Calculated properties

When AuTlS (Pmma) is calculated with r2SCAN+rVV10, the E_hull is 22 meV/atom, the cohesive energy is 3.37 eV/atom, the density is 9.29 g cm⁻³ and the formation energy per atom including spin-orbit coupling is -0.239 eV/atom.
We ran r2SCAN+rVV10 on C8H9ClO2 (Pnma) and found that its E_hull is 241 meV/atom, its cohesive energy is 4.71 eV/atom and its density is 1.53 g cm⁻³.
When ZnLaRbSe3 (Cmcm) is calculated with r2SCAN+rVV10, the E_hull is 15 meV/atom, the cohesive energy is 4.13 eV/atom and the density is 4.80 g cm⁻³.
When C24H22Cl2N4O6 (P-1) is calculated with r2SCAN+rVV10, the E_hull is 276 meV/atom, the cohesive energy is 4.98 eV/atom and the density is 1.62 g cm⁻³.
We ran r2SCAN+rVV10 on HgK2Rb2P2 (R-3m) and found that its E_hull is 2 meV/atom, its cohesive energy is 2.09 eV/atom, its density is 3.27 g cm⁻³ and its formation energy per atom including spin-orbit coupling is -0.482 eV/atom.
When BaTeO4 (P21/c) is calculated with r2SCAN, the E_hull is 0.0 meV/atom, the cohesive energy is 4.56 eV/atom, the density is 5.37 g cm⁻³ and the formation energy per atom including spin-orbit coupling is -1.938 eV/atom.
We ran r2SCAN+rVV10 on Al3Bi5Br12 (R-3c) and found that its E_hull is 14 meV/atom, its cohesive energy is 2.99 eV/atom, its density is 5.17 g cm⁻³ and its formation energy per atom including spin-orbit coupling is -0.906 eV/atom.
We ran r2SCAN on Mo2InKO8 (Pnma) and found that its E_hull is 0.0 meV/atom, its cohesive energy is 5.24 eV/atom and its density is 4.11 g cm⁻³.
We ran r2SCAN+U on Co4La2Ba6O15 (Cc) and found that its E_hull is 0.0 meV/atom and its density is 6.07 g cm⁻³.
We ran r2SCAN+rVV10 on SrHAt (P4/nmm) and found that its E_hull is 0.0 meV/atom, its density is 5.95 g cm⁻³ and its formation energy per atom including spin-orbit coupling is -1.172 eV/atom.
We ran r2SCAN+U on FeGdPoO6 (P-31c) and found that its E_hull is 55 meV/atom and its density is 7.11 g cm⁻³.
We ran r2SCAN on KRbHF (R3m) and found that its E_hull is 15 meV/atom, its cohesive energy is 2.78 eV/atom and its density is 2.69 g cm⁻³.
When MgNiMnO9P2 (Pnma) is calculated with r2SCAN+U, the E_hull is 55 meV/atom and the density is 3.76 g cm⁻³.
When HF (Cmcm) is calculated with r2SCAN+rVV10, the E_hull is 46 meV/atom, the cohesive energy is 3.24 eV/atom and the density is 2.00 g cm⁻³. Measurements on HF (Cmcm) find a density of 1.663 g/cm³ (orthorhombic, 148 K).
When PuAcCs2O6 (Fm-3m) is calculated with r2SCAN+U, the E_hull is 9 meV/atom and the density is 7.44 g cm⁻³.
We ran r2SCAN on Ra3Co2H12 (P-3m1) and found that its E_hull is 0.0 meV/atom, its cohesive energy is 2.91 eV/atom, its density is 5.83 g cm⁻³ and its formation energy per atom including spin-orbit coupling is -0.443 eV/atom.
When C12H12O4 (P-1) is calculated with r2SCAN+rVV10, the E_hull is 235 meV/atom, the cohesive energy is 4.98 eV/atom and the density is 1.48 g cm⁻³.
We ran r2SCAN+rVV10 on SnInAuSe3 (Cmcm) and found that its E_hull is 29 meV/atom, its cohesive energy is 3.45 eV/atom, its density is 7.37 g cm⁻³ and its formation energy per atom including spin-orbit coupling is -0.433 eV/atom.
We ran r2SCAN+rVV10 on C6H10EuN3O11P2 (C2/c) and found that its E_hull is 301 meV/atom, its cohesive energy is 4.78 eV/atom and its density is 2.48 g cm⁻³.
We ran r2SCAN+rVV10 on ZrAg2Cs2Se4 (C222) and found that its E_hull is 0.0 meV/atom, its cohesive energy is 3.91 eV/atom and its density is 5.26 g cm⁻³.
When Cr2ScYO8 (F222) is calculated with r2SCAN+U, the E_hull is 64 meV/atom and the density is 4.09 g cm⁻³.
When BaCu2S2 (Pnma) is calculated with r2SCAN, the E_hull is 9 meV/atom, the cohesive energy is 4.27 eV/atom and the density is 5.67 g cm⁻³.
When C10H14Cl6Ga2S2 (C2/c) is calculated with r2SCAN+rVV10, the E_hull is 39 meV/atom, the cohesive energy is 4.24 eV/atom and the density is 1.92 g cm⁻³.
We ran r2SCAN+rVV10 on U3NaRb3S8 (R-3m) and found that its E_hull is 27 meV/atom, its cohesive energy is 4.79 eV/atom, its density is 4.78 g cm⁻³ and its formation energy per atom including spin-orbit coupling is -1.713 eV/atom.